Calculated properties

| Compound | Space group | System | Functional | Remark | Result |
|---|---|---|---|---|---|
| huntite-type NdGa<sub>3</sub>(BO<sub>3</sub>)<sub>4</sub> | - | - | DFT-r2SCAN | - | strongest infrared line 1219 cm-1; strongest infrared line's intensity 5904 km/mol; total infrared intensity 17540 km/mol; highest polar longitudinal frequency 1446 cm-1 |
| Mn<sub>2</sub>FeCr<sub>3</sub>O<sub>8</sub> | R-3m | - | r2SCAN+U shifted to the HSE06 gap | - | refractive index at 589 nm (across c) 2.27; refractive index at 589 nm (along c) 2.22 |
| Ag<sub>2</sub>ZnGa<sub>6</sub> | C2/m | - | DFT-r2SCAN | - | volume 18 Å³/atom |
| KU2Te6 | Immm | +0.75% uniaxial strain along [001] | DFT-PBEsol | - | volume 32 Å³/atom |
| Mg<sub>2</sub>IrAu | I4/mmm | - | DFT-r2SCAN | - | interband ε2 (0.5 eV) 19; interband ε2 (0.75 eV) 28; interband ε2 (1 eV) 23; interband ε2 (1.25 eV) 28; interband ε2 (1.5 eV) 25; interband ε2 (2 eV) 18 |
| CsTbZnSe3 | Cmcm | Fe on Zn's site | r2SCAN+rVV10 with HSE06 band edges | - | emission width at 300 K (hole capture at charge -1) 0.34 eV |
| BaCuO2 | Cmcm | - | r2SCANh | - | calculated band gap 2.5 eV |
| YMg<sub>2</sub>Ag | Cmcm | - | DFT-r2SCAN | - | permittivity at 633 nm (ε1) -14; permittivity at 633 nm (ε2) 18 |
| HgSnS | Cmcm | hole-type charge carriers | HSE06 + SOC | - | Seebeck coefficient at 900 K (doping 1e+18 per cm³) -16 μV/K; Seebeck coefficient at 900 K (doping 1e+19 per cm³) -15 μV/K; Seebeck coefficient at 900 K (doping 1e+20 per cm³) -3 μV/K; Seebeck coefficient at 900 K (doping 1e+21 per cm³) 41 μV/K |
| InSnBi<sub>2</sub> | P4/mmm | 119Sn Mössbauer spectroscopy | r2SCAN+rVV10 | - | isomer shift against CaSnO3 or SnO2 (Sn) 2.95 mm/s; quadrupole splitting (Sn) 0.08 mm/s; field gradient Vzz (Sn) -0.99 ×10²¹ V/m²; field gradient's asymmetry (Sn) 0.00 |
| LaOs<sub>2</sub>B<sub>2</sub> | Fddd | - | DFT-r2SCAN | - | permittivity at 633 nm (ε1) 11; permittivity at 633 nm (ε2) 22 |
| HgAu2F8 | P4/mcc | - | DFT-HSE06 | - | electronic permittivity 2.70; refractive index 1.64; birefringence 0.087; reflectance below the gap 0.059; electronic polarisability 15.1 Å³ per formula unit |
| ZnAlON | Pmc2<sub>1</sub> | - | DFT-r2SCAN | - | electron density of states mass 0.28 m_e; effective density of conduction states at 300 K 3.7e+18 per cm³; distance to the next conduction band 2.72 eV; hole mass 1.1 m_e; hole density of states mass 1.3 m_e; effective density of valence states at 300 K 3.6e+19 per cm³ |
| K<sub>6</sub>O<sub>2</sub>Te | P-31m | - | DFT-r2SCAN | without LO-TO splitting | highest zone-center phonon 312 cm-1 |
| AuGeP | C2 | CB electrons | HSE06 + SOC | - | Seebeck coefficient at 300 K (doping 1e+18 per cm³) -353 μV/K; Seebeck coefficient at 300 K (doping 1e+19 per cm³) -180 μV/K; Seebeck coefficient at 300 K (doping 1e+20 per cm³) -79 μV/K; Seebeck coefficient at 300 K (doping 1e+21 per cm³) -49 μV/K |
| ordered Sr<sub>0.5</sub>Ca<sub>0.5</sub>CuAs | P-3m1 | - | DFT-r2SCAN | - | energy above hull 0.0 meV/atom; cohesive energy 3.85 eV/atom; density 5.33 g/cm³ |
| TaCu2Al3 | P4mm | - | DFT-PBEsol | - | lowest optical phonon at the zone centre (negative if imaginary) 61.64 cm⁻¹ |
| Cs2TcI2Br4 | I4/mmm | - | r2SCAN+rVV10 | - | electrons per atom (filled shells, Cs 5p) 6.0; band centre from the valence band top (filled shells, Cs 5p) -7.08 eV; electrons per atom (filled shells, Tc 4d) 5.4; band centre from the valence band top (filled shells, Tc 4d) -2.86 eV; electrons per atom (filled shells, I 5p) 5.4; band centre from the valence band top (filled shells, I 5p) -1.28 eV |
| AgPSe | Pnma | - | PET-MAD-S 1.6 (machine-learned potential) | - | volume 23 Å³/atom |
| Mn<sub>4</sub>NiC<sub>2</sub>As | P-6m2 | -0.8% biaxial strain in the (11-20) plane | DFT-PBEsol | - | strain normal to the (11-20) plane 0.707 % |
| CuAu<sub>5</sub> | P-62m | - | DFT-r2SCAN | - | field gradient Vzz (Cu) -0.41 ×10²¹ V/m²; field gradient's asymmetry (Cu) 0.00; quadrupole coupling size (Cu) 2.18 MHz; highest NQR line (Cu) 1.09 MHz |
| Na<sub>15</sub>Sn<sub>4</sub>ReO<sub>18</sub>F<sub>2</sub> | P-1 | - | DFT-HSE06 | - | calculated least direct gap 3.92 eV; calculated band gap with spin-orbit coupling 3.76 eV |
| CaLaNS | R3m | CB electrons | HSE06 + SOC | - | Seebeck coefficient at 600 K (doping 1e+18 per cm³) -641 μV/K; Seebeck coefficient at 600 K (doping 1e+19 per cm³) -443 μV/K; Seebeck coefficient at 600 K (doping 1e+20 per cm³) -249 μV/K; Seebeck coefficient at 600 K (doping 1e+21 per cm³) -88 μV/K |
| β-Ga<sub>2</sub>O<sub>3</sub>–β-Al<sub>0.75</sub>In<sub>0.25</sub>GaO<sub>3</sub> heterointerface on a (010) β-Al<sub>0.75</sub>In<sub>0.25</sub>GaO<sub>3</sub> substrate | - | - | a dielectric-dependent hybrid + SOC | this method failed a lab check: barrier for holes | hole barrier from the first layer into the second -0.020 eV |
| tetragonal Mo<sub>3</sub>B<sub>2</sub>(201)/cubic C(110) | - | - | r2SCAN+rVV10 | - | shortest distance across 1.63 Å |
| orthorhombic PdSe<sub>2</sub> | - | - | DFT-r2SCAN | - | formation energy -0.3 eV/atom |
| SrCa5Te6 | C2/m | - | DFT-r2SCAN | doubtful | electron effective mass 0.36 m_e |
| BaCu2O2 | I41/amd | - | r2SCAN+D4 | - | lowest optical phonon at the zone centre (negative if imaginary) 49.23 cm⁻¹; mean electronic relative permittivity 5.581; long-wavelength refractive index (mean over directions) 2.362 |
| antimony replacing germanium at the interface between PtGe<sub>2</sub>(100) and Ge(001) | - | 1.55×10¹⁴ per cm² | DFT-r2SCAN | the contact is strongly strained; a lone dopant may differ; an idealized interface; this method failed its lab check | energy relative to the main interface site (in place of Ge, in the interior of Ge) 1.34 eV; energy relative to the main interface site (in place of Ge, in the seventh atomic layer of Ge) 1.05 eV; energy relative to the main interface site (in place of Ge, in the third atomic layer of Ge) 0.55 eV; energy relative to the main interface site (in place of Ge, in the first atomic layer of Ge) 0.00 eV; energy relative to the main interface site (in place of Ge, in the first atomic layer of PtGe2) 0.18 eV; energy relative to the main interface site (in place of Ge, in the interior of PtGe2) 0.76 eV |
| KTP-type RbTiO(PO<sub>4</sub>) | - | Ta at the Ti position, site 4a at 0.13 0.5 0.57 | r2SCAN with HSE06 band edges | further charges may be stable; Its formation energy is below zero at every Fermi level, so either the crystal takes up this defect in bulk, or a competing phase that would limit it isn't listed | zero phonon line (hole capture at charge 0) 3.63 eV; relaxation energy (hole capture at charge 0) 0.94 eV; mean phonon energy (hole capture at charge 0) 99 meV; lower bound on the Huang Rhys factor (hole capture at charge 0) 9.5; classical barrier to nonradiative capture (hole capture at charge 0) 1.91 eV; emission peak if radiative (hole capture at charge 0) 2.69 eV |
| CsKPbO<sub>3</sub> | Cmcm | - | DFT-r2SCAN | - | electron density of states mass 0.52 m_e; effective density of conduction states at 300 K 9.4e+18 per cm³; distance to the next conduction band 1.90 eV; hole mass 2.6 m_e; hole density of states mass 8.8 m_e; effective density of valence states at 300 K 6.5e+20 per cm³ |
| LiEuYSe<sub>3</sub> | C2/m | - | DFT-HSE06 | - | calculated least direct gap 1.09 eV |